Calculated properties

HSE predicts that Au2Pb3 (space group P63/mmc) has a minimum optical phonon frequency ω<sub>min</sub> at the Γ point (imaginary modes negative) of 21.80 cm⁻¹.

HSE gives a P substitutional on O in amorphous O<sub>75</sub>W<sub>25</sub> (remark: this method missed its lab check; a learned potential made the glass) a σ of the vertical level E − E<sub>V</sub> over sites, q = -1 → 0 of 0.31 eV.

HSE gives N on S's site in CdGa4P4S (space group R3m) a (0/1-) CTL above the VBM of 0.06 eV and a (0/1-) CTL below the CBM of 2.30 eV.

r²SCAN gives Hf<sub>4</sub>AuSiC<sub>2</sub> (space group #187) (at the lattice parameters of Ta<sub>4</sub>AuSiC<sub>2</sub>) an electrical resistivity at 300 K of 32.2 micro-ohm cm.

r2SCAN+rVV10 gives P4/nmm ZrSiS(001) on F-43m ScPdSb(110) a smallest cross-interface atomic separation of 2.49 Å and an interfacial dipole shift of 0.68 eV.

r²SCAN gives Ca<sub>2</sub>Au<sub>2</sub>InGa<sub>3</sub> (space group #8) a reflectivity at 450 nm of 58 %, a reflectivity at 550 nm of 56 %, a reflectivity at 633 nm of 56 % and a reflectivity at 650 nm of 56 %.

r²SCAN gives Nb<sub>3</sub>W<sub>2</sub>Mo<sub>3</sub> (space group #71) a reflectivity at 450 nm of 61 %, a reflectivity at 550 nm of 58 %, a reflectivity at 633 nm of 60 % and a reflectivity at 650 nm of 61 %.

r²SCAN gives ZnGeO3 (space group Amm2) (+2.4% uniaxial strain along [010]) an atomic volume of 14.3 Å³/atom.